First-principles data

| crystal | symmetry | case | method | remark | result | expt. |
|---|---|---|---|---|---|---|
| TaW3 | Fm-3m | at 600 K | r2SCAN meta-GGA | metallic, and in good metals electrons carry most of the heat; by r2SCAN, their part is 160 W/(m K) at 300 K; the lattice part leaves out scattering by electrons, so may be too high | lattice thermal conductivity 62 W/(m K); isotopically pure lattice thermal conductivity 68 W/(m K); lattice thermal conductivity in 100 nm grains 34 W/(m K); lattice thermal diffusivity 25 mm²/s; isochoric heat capacity 2.51 MJ/(m³ K); heat capacity weighted anharmonic linewidth percent of frequency 0.17 | - |
| Fe2Pd3Ag | P4/mmm | - | r2SCAN meta-GGA | - | volume 14.5 Å³/atom | - |
| AgBiSF2 | Cmcm | - | PBE0+SOC | - | volume 20.2 Å³/atom | - |
| Al2TeSe2 | I41md | Al-site Si (Si_{Al}) | r²SCAN+rVV10 with HSE06 band edges | further charges may be stable | zero phonon line (hole capture at charge -1) 1.84 eV; relaxation energy (hole capture at charge -1) 1.00 eV; mean phonon energy (hole capture at charge -1) 15 meV; lower bound on the Huang Rhys factor (hole capture at charge -1) 64.6; classical barrier to nonradiative capture (hole capture at charge -1) 0.18 eV; emission peak if radiative (hole capture at charge -1) 0.84 eV | - |
| CuPdTe4 | P2/m | - | r2SCAN meta-GGA | - | elastic constant (C46) 15.7 GPa | - |
| Ba2YSe3 | P-3m1 | - | r²SCAN+rVV10 | - | elastic constant (C11) 88.2 GPa; elastic constant (C12) 26.6 GPa; elastic constant (C13) 41.0 GPa; elastic constant (C33) 89.7 GPa; elastic constant (C44) 45.8 GPa; elastic constant (C14) 18.2 GPa | - |
| Nb4N5 | I4/m | at 600 K | r2SCAN meta-GGA | - | median free path (heat carriers) 24 nm; median speed (heat carriers) 3.9 km/s; median lifetime (heat carriers) 5.9 ps | - |
| Cu2GaAlTe4 | I-4 | - | r²SCAN+rVV10 | - | density 5.65 g/cm³; energy above competing phases 1 meV/atom; cohesive energy 3.49 eV/atom | - |
| MgS | R3m | - | DFT (PBEsol) | - | static dielectric constant 6.7 | MgS (rock salt, Fm-3m): static permittivity = 11 |
| Zn2Si2AsP3 | C2 | - | r2SCAN meta-GGA | - | electron density of states mass 0.75 m_e; effective density of conduction states at 300 K 1.6e+19 per cm³; distance to the next conduction band 0.18 eV; hole mass 0.40 m_e; hole density of states mass 0.49 m_e; effective density of valence states at 300 K 8.5e+18 per cm³ | - |
| NiB4O7 | Cmcm | - | r²SCAN+U | - | mean phonon frequency (Ni) 234 cm-1; mean phonon frequency (B) 841 cm-1; mean phonon frequency (O) 622 cm-1 | - |
| Y2CoIr2Pd | C2/m | - | DFT-LDA | not the ground state | computed band gap 0.00 eV | - |
| SrYF5 | C2/c | Y-site Zr (Zr_{Y}), at the chemical potential limit most favorable to the defect | r²SCAN with HSE06 band edges | - | formation energy with Fermi level in mid gap -2.04 eV | - |
| CrBAsO | Pmc21 | - | r2SCAN meta-GGA | - | field gradient Vzz (Cr) -2.24 ×10²¹ V/m²; field gradient's asymmetry (Cr) 0.79; quadrupole coupling size (Cr) 8.14 MHz; highest NQR line (Cr) 4.47 MHz; field gradient Vzz (B) -0.67 ×10²¹ V/m²; field gradient's asymmetry (B) 0.58 | - |
| Ti5Nb2 | C2/c | - | r2SCAN meta-GGA | - | states at the Fermi level per eV per atom of its element (Ti 3d) 0.95; states at the Fermi level per eV per atom of its element (Nb 4d) 0.72 | - |
| Sc3Cu2 | P-3m1 | - | PET-MAD-S 1.6 (machine-learned potential) | - | formation energy -0.13 eV/atom | - |
| MgCo3P8O24 | C2 | - | HSE06 hybrid DFT | - | computed least direct gap 4.95 eV | - |
| LaFeGeN | P4/nmm | - | r2SCAN meta-GGA | - | permittivity at 633 nm (ε1) 9.1; permittivity at 633 nm (ε2) 11 | - |
| ordered Ga0.5Al0.5Sb | I-42d | - | r²SCAN+rVV10 | - | vibrational free energy (50 K) 31 meV/atom; vibrational free energy (100 K) 27 meV/atom; vibrational free energy (200 K) 6 meV/atom; vibrational free energy (298 K) -25 meV/atom; vibrational free energy (600 K) -164 meV/atom; vibrational free energy (1000 K) -407 meV/atom | - |
| Ba6Zn6ZrS14 | I4/mcm | - | r²SCAN+rVV10 | - | electron density of states mass 3.9 m_e; effective density of conduction states at 300 K 1.9e+20 per cm³; distance to the next conduction band 0.00 eV; hole mass 1.9 m_e; hole density of states mass 2.9 m_e; effective density of valence states at 300 K 1.2e+20 per cm³ | - |
| C6H15Cl3N3P3 | P-1 | - | r²SCAN+rVV10 | - | electrons per atom (filled shells, N 2p) 4.0; band centre from the valence band top (filled shells, N 2p) -5.23 eV; electrons per atom (filled shells, Cl 3p) 5.4; band centre from the valence band top (filled shells, Cl 3p) -2.50 eV | - |
| MoPt2Zn | P4/mmm | with the lattice vectors of MoRh2Zn | DFT (PBEsol) | - | lowest optical phonon at the zone centre (negative if imaginary) 112.2 cm⁻¹ | - |
| Sr2PdO4 | Cmmm | - | SevenNet-l3i5 (machine-learned potential) | without LO-TO splitting | highest zone-center phonon frequency 477 cm-1 | - |
| ScInS2 | P63/mmc | - | r2SCAN meta-GGA | - | formation energy -1.54 eV/atom | - |